Within HSE06, UNi2Al3 (space group P6/mmm) (remark: not the ground state) is found to have a magnetic moment per formula unit of 2.37 μB.